Computed values

Task: estimate the r2SCAN result for the calcium tin oxide Ca5Sn3O in I4/mcm, No. 140.
Answer: bulk modulus 37 GPa

Task: estimate the r2SCAN result for the potassium sodium palladium fluoride K2NaPdF6 in I4/mmm, No. 139.
Answer: energy above hull 0.0 meV/atom, cohesive energy 3.69 eV/atom and density 3.58 g/cm³
Experimentally, K2NaPdF6 (I4/mmm) has a density of 3.56 g/cm³ (tetragonal, calculated from X-ray cell).

Task: estimate the BEEF-vdW result for Cd substituting for Sn in La2Sn2O7 in Fd-3m (1 in 8).
Answer: net spin moment of the cell 1.998 μB and largest spin moment on one atom 0.212 μB

Task: estimate the r2SCAN result for Ca3Zn2In in P4/mmm.
Answer: shear modulus 24.8 GPa, Young's modulus 61.0 GPa, Poisson ratio 0.23, density 3.94 g/cm³, hydrostatic bulk modulus 37.2 GPa and universal anisotropy index 1.2

Task: estimate the r2SCAN+U result for the magnesium nickel iron oxide Mg6NiFeO8 in Pmmm, No. 47.
Answer: density 4.29 g/cm³

Q: What does r2SCAN+rVV10 give for Tl2Ge2Se5 in C2/c?
A: The shear modulus is 10 GPa and the Young's modulus is 27 GPa.

Task: estimate the r2SCAN+SOC result for mobile electrons in Ba2SnSbP in P2_1/m, No. 11 (remark: The undoped crystal's own electrons and holes change the coefficient by 10 μV/K or more up to 10¹⁸ per cm³ at 300 K, up to 10¹⁹ at 600 K and up to 10²⁰ at 900 K, and the second set's often at heavier doping and lower temperature too. Those values hang on the gap, and on giving electrons and holes the same relaxation time. r2SCAN usually makes a gap too narrow. HSE06 gives these bands a gap of 0.23 eV).
Answer: highest power factor over relaxation time (with a coefficient of at least 100 microvolt per K, 300 K) 2.9 ×10¹⁰ W/(m K² s), highest power factor over relaxation time (with a coefficient of at least 100 microvolt per K, 600 K) 8.6 ×10¹⁰ W/(m K² s) and highest power factor over relaxation time (with a coefficient of at least 100 microvolt per K, 900 K) 24 ×10¹⁰ W/(m K² s)

Task: estimate the r2SCAN+SOC result for the lithium strontium technetium oxide LiSr2TcO6 in P2_1/c, No. 14.
Answer: valence spin splitting 0.00 meV, valence spin splitting coefficient α 0.00 eV Å, conduction spin splitting 0.00 meV and conduction spin splitting coefficient α 0.00 eV Å

Q: What does r2SCAN give for NaYCd2O4 in I4/mmm?
A: The energy above hull is 18 meV/atom, the cohesive energy is 4.47 eV/atom and the density is 6.37 g/cm³.

Q: What does r2SCAN with HSE06 band edges give for a H interstitial defect in bismuth molybdenum oxide Bi14Mo5O36 in C2, No. 5 (remark: further charges may be stable)?
A: The zero phonon line (hole capture at charge 0) is 2.83 eV, the relaxation energy (hole capture at charge 0) is 0.94 eV, the mean phonon energy (hole capture at charge 0) is 69 meV, the classical barrier to nonradiative capture (hole capture at charge 0) is 0.96 eV, the emission peak if radiative (hole capture at charge 0) is 1.89 eV and the emission width at 300 K (hole capture at charge 0) is 0.64 eV.

Q: What does PBEsol give for the sodium mercury sulfide NaHgS in C2/m, No. 12 (on the lattice of NaHgSe)?
A: The bulk modulus is 11 GPa.

Q: What does r2SCAN give for the strontium yttrium boride SrYB12 in P4/mmm, No. 123?
A: The volume is 10.1 Å³ per atom.